DFT results

In$_2$AsSb (P$\bar{4}$m2, No. 115)
functional: PET-MAD-S 1.6 (machine-learned potential)
unit-cell volume: 252.5 Å³
number of formula units Z: 2

TiMn$_{15}$Ni$_{16}$ (Fm$\bar{3}$m, No. 225)
functional: r²SCAN
cell volume (Z = 4): 1603 Å³
volume per atom: 12.52 Å³

BaLaFe$_2$O$_6$ (Fm$\bar{3}$m, No. 225)
functional: DFT-LDA
unit-cell volume (40 atoms): 439.2 Å³

CdIn$_2$PbO$_6$ (R3, No. 146)
functional: DFT-LDA
conventional cell volume (hexagonal axes, 30 atoms): 388.2 Å³

NbPdAl (P63/mmc)
functional: r²SCAN
unit cell volume: 94.44 Å³
number of atoms in the cell: 6

RuOs$_2$Pd$_4$ (C2/m, No. 12)
functional: PET-MAD-S 1.6 (machine-learned potential)
volume of the conventional unit cell: 201.0 Å³
number of atoms in the cell: 14

Sc$_9$B$_3$InSn$_2$ (P$\bar{3}$m1, No. 164)
functional: r²SCAN
unit cell volume (Z = 1): 304.1 Å³

Au$_4$CoCuSn$_2$ (I4mm, No. 107)
functional: SevenNet-l3i5 (machine-learned potential)
cell volume (Z = 2): 288.1 Å³

AlMoCo6 (P4/mmm)
functional: GGA-PBE
unit cell volume: 90.71 Å³
number of formula units Z: 1

Ti$_3$W$_5$ (Im$\bar{3}$m, No. 229)
functional: PET-OMAD-S (machine-learned potential)
conventional cell volume (Z = 2): 248.1 Å³

SnZn$_3$O$_4$ (C2/m, No. 12)
functional: DFT-LDA
volume of the conventional unit cell: 182.0 Å³
number of atoms in the cell: 16

Ga$_4$AlN$_2$As$_3$ (Imm2, No. 44)
functional: r²SCAN
unit-cell volume (Z = 2): 346.2 Å³
volume per atom: 17.31 Å³